First-principles data

Cu4SiGe (space group Imma) was studied in DFT-r2SCAN, where its mean distance from Si to its 9 nearest neighbours equals 2.516 Å.